Simulation summary

crystal & symmetry & system & theory & thermopower S with 1e+18 carriers/cm³ at 900 K [μV/K] & thermopower S with 1e+19 carriers/cm³ at 900 K [μV/K] & thermopower S with 1e+20 carriers/cm³ at 900 K [μV/K] & thermopower S with 1e+21 carriers/cm³ at 900 K [μV/K] \\
\hline
BaLa2Se4 & #122 & holes & HSE06 + SOC & 730 & 532 & 336 & 151 \\
InGaSnF6 & #156 & holes & HSE06 + SOC & 816 & 618 & 419 & 219 \\